When ZrS2 on WS2 is calculated with r2SCAN+rVV10, the areal binding energy is 15.7 meV Å⁻², the vertical distance between the layers is 3.38 angstrom and the interface dipole is 0.0295 eV.
We ran r2SCAN+rVV10 on BiTeI/GaSe bilayer and found that its areal binding energy is 11.0 meV Å⁻², its vertical distance between the layers is 3.66 angstrom and its interface dipole is 0.00203 eV.
We ran r2SCAN+rVV10 on PbI2 on PtSeTe and found that its areal binding energy is 10.72 meV Å⁻² and its vertical distance between the layers is 3.812 angstrom.
We ran r2SCAN+rVV10 on In2Se3-oct/MoSi2N4 bilayer and found that its areal binding energy is 16.4 meV Å⁻², its vertical distance between the layers is 3.37 angstrom and its interface dipole is 0.303 eV.